{"compound": "SnClF", "space_group": "Pnma", "method": "r2SCAN+rVV10", "D_calc [g/cc]": 4.63, "E_hull (compound itself excluded from the hull) [meV per atom]": 18, "atomisation energy per atom [eV/atom]": 3.73}